Calculated properties

Ba3Pt4Sn4 (space group Immm); r²SCAN; unit cell volume (22 atoms): 607.9 Å³; volume per atom: 27.63 Å³
Fe2PtNi (space group C2/m); GGA-PBE; unit cell volume: 102.0 Å³; number of atoms in the cell: 8
La2RhAg (space group R3m); r²SCAN; unit cell volume (hexagonal axes, Z = 3): 344.2 Å³
HfTa4N3 (space group R-3m); r²SCAN; unit cell volume (hexagonal axes): 310.3 Å³; number of atoms in the cell: 24; volume per atom: 12.93 Å³